Computed values

## Bi$_2$MgRuO$_6$ [P2$_1$/c, no. 14]
r2SCAN meta-GGA results
average on-site plus induced spin moment μ$_s$ per Ru: 2 μB

## ErPdSb [F-43m]
r2SCAN meta-GGA results
shortest Er–Pd distance: 2.82 Å
shortest Pd–Sb distance: 2.82 Å

## ScMgNiPt [F-43m, no. 216]
r2SCAN meta-GGA results
density of states at the Fermi energy: 0.61 per eV per atom

## V$_2$CoPt$_9$ [P4/mmm, no. 123]
r2SCAN meta-GGA results
D$_{calc}$: 18.1 g/cm^3

## Sc$_2$Se [C2/m, no. 12]
r2SCAN meta-GGA results
EFG V$_{zz}$ (Se): 8.36 ×10²¹ V/m²
Se-site field-gradient asymmetry parameter: 0.25

## Ti5Mo2Zn2C6 [R-3m]
r2SCAN meta-GGA results
mean atomic volume: 11.2 Å³ per atom

## Mn$_2$CoSn [Imm2, no. 44]
r2SCAN meta-GGA results
average on-site harmonic force constant for manganese: 111 N/m
average on-site harmonic force constant for cobalt: 84 N/m
average on-site harmonic force constant for tin: 154 N/m

## SrPdIn [Pnma, no. 62]
r2SCAN meta-GGA results
density of states at the Fermi energy: 0.49 per eV per atom

## TmCuB5O10 [Ibam], at 600 K
r2SCAN meta-GGA results
median phonon MFP for thermal transport: 4.3 nm
median velocity of the phonons responsible for heat conduction: 3.1 km/s
κ-weighted median phonon relaxation time: 1.8 ps

## Na$_2$AgBiS$_4$ [P-42c, no. 112], P-4 site ordering, fraction of unlike pairs = 67%
HSE06 hybrid DFT results
calculated electronic band gap: 0.85 eV

## Mn$_5$Co$_6$Ga [Cmmm, no. 65]
r2SCAN meta-GGA results
maximum on-site magnetic moment: 3.02 μB
J$_s$: 1.70 T
modulus of the electron spin polarization P(E$_F$): 84 %
lowest energy among non-FM spin configurations, referenced to FM: 32 meV per magnetic atom

## Sc2Te3 [R-3]
r2SCAN+rVV10 results
rms vibrational amplitude of scandium along a single axis at T = 298 K: 0.100 Å
rms vibrational amplitude of tellurium along a single axis at T = 298 K: 0.098 Å

## ordered Sn$_{0.3}$Ge$_{0.6}$Si$_{0.1}$ [R3m, no. 160]
PET-OMat-S (machine-learned potential) results
lowest zone-center optical phonon frequency (negative if imaginary): 32.43 cm⁻¹

## nickel(001) on a corundum-structured indium oxide (0001) substrate
r2SCAN+rVV10 results
remark: this method failed a lab check: a work of adhesion's change between two substrates
separation work: 1.77 J m⁻²
work of adhesion W$_{ad}$ (at most 2γ_metal): 1.77 J m⁻²
Young–Dupré contact angle: 113 deg

## Cs$_2$Cd$_2$SSe$_2$ [C2/m, no. 12]
r2SCAN+SOC results
remark: doubtful: it includes the strain energy of another functional's geometry
formation energy per atom: -1.11 eV atom⁻¹

## BaLa$_2$ZnO$_5$ [I4/mcm, no. 140], substitutional F impurity at the O site, 4c (0, 0, 0)
HSE06 hybrid DFT results
(+1/0) defect level above the top of the valence band: 4.64 eV
donor ionization energy (+1/0): 0.01 eV

## LaGaSe$_2$ [P2$_1$, no. 4]
HSE06 hybrid DFT results
lowest zone-center optical phonon frequency (negative if imaginary): 49.14 cm⁻¹

## NiP4 [C2/m]
r2SCAN meta-GGA results
bulk resistivity times mean free path along the axis where the product is largest: 16.2 ×10⁻¹⁶ Ω m²

## HfGeC6 [P63mc]
r2SCAN meta-GGA results
remark: without LO-TO splitting
highest-frequency Γ mode without LO–TO splitting: 1986 cm⁻¹

## InCrSbF6 [P1]
r2SCAN+U+rVV10 results
energy above the convex hull: 259 meV per atom
D$_{calc}$: 4.66 g/cm^3
spin-orbit-corrected formation energy per atom: -2.339 eV atom⁻¹

## MoGaGe$_2$ [P4$_2$/mnm, no. 136]
r2SCAN meta-GGA results
formation energy per atom: -0.02 eV atom⁻¹

## Bi$_3$GaTe$_6$ [Cmc2$_1$, no. 36]
r2SCAN+rVV10 results
calculated lowest direct bandgap: 0.76 eV
calculated fundamental gap including spin–orbit effects: 0.22 eV

## BiPtO3 [P21/m]
r2SCAN meta-GGA results
O 2p orbital occupancy per atom: 4.9
centre of gravity of the occupied O 2p states with respect to the top of the valence band: -4.34 eV

## La$_2$Ag$_2$Ti$_3$O$_{10}$ [I4/mmm, no. 139], electrons in the conduction band
HSE06 + spin-orbit coupling results
thermopower at 300 K for a doping level of 1e+18 cm⁻³: -466 μV/K
thermopower at 300 K for a doping level of 1e+19 cm⁻³: -267 μV/K
thermopower at 300 K for a doping level of 1e+20 cm⁻³: -80 μV/K

## CaMgSn [P-62m, no. 189], calculated at 300 K
r2SCAN meta-GGA results
κ$_L$ ∥ a (within one 100 nm grain): 2.0 W/mK
phonon thermal conductivity in the b direction inside one 100 nm grain: 2.0 W/mK
lattice contribution to the thermal conductivity along c within one grain of size 100 nm: 2.4 W/mK

## copper(111) on a sodium fluoride (001) substrate
r2SCAN+rVV10 results
remark: this method failed a lab check: a work of adhesion's change between two substrates
separation work: 0.37 J m⁻²
work of adhesion W$_{ad}$ (at most 2γ_metal): 0.37 J m⁻²
Young–Dupré contact angle: 143 deg

## CuRhSnS$_4$ [Imma, no. 74]
r2SCAN + spin-orbit coupling results
remark: The undoped crystal's own electrons and holes change the coefficient by 10 μV/K or more up to 10¹⁸ per cm³ at 600 K and up to 10¹⁹ at 900 K, and the second set's often at heavier doping and lower temperature too. Those values, of which some even have their sign reversed, hang on the gap, and on giving electrons and holes the same relaxation time. r2SCAN usually makes a gap too narrow. HSE06 gives these bands a gap of 1.55 eV
600 K thermoelectric power (TEP) without doping: -410 μV/K
900 K thermoelectric power (TEP) without doping: -356 μV/K

## Na$_2$BaSrSb$_2$ [P-4m2, no. 115]
DFT (PBEsol) results
remark: without LO-TO splitting
highest-frequency Γ mode without LO–TO splitting: 162 cm⁻¹

## Cu$_6$GeMoS$_8$ [P6$_3$mc, no. 186], calculated at 300 K
r2SCAN meta-GGA results
third-order anharmonic force in classically sampled thermal configurations as a percent of the harmonic force: 20
four-phonon percentage of the total scattering rate of heat-carrying phonons: 12
percentage contribution of tunneling to thermal conductivity: 2

## MnW$_5$ [Cmmm, no. 65], AFM, alternating (110) planes
r2SCAN meta-GGA results
remark: doubtful: it includes the strain energy of another functional's geometry
ΔE vs. FM start: 99.41 meV per Mn atom

## Ti$_2$RhGa [P4/mmm, no. 123]
r2SCAN meta-GGA results
shortest Ti–Ga distance: 2.75 Å
shortest Ti–Rh distance: 2.75 Å

## SrAgSn$_2$ [Cmcm, no. 63]
r2SCAN meta-GGA results
EFG V$_{zz}$ (Sr): -1.98 ×10²¹ V/m²
Sr-site field-gradient asymmetry parameter: 0.59
abs(C$_Q$) for Sr: 14.6 MHz
highest Sr NQR frequency: 2.37 MHz
EFG V$_{zz}$ (Ag): -3.46 ×10²¹ V/m²
Ag-site field-gradient asymmetry parameter: 0.08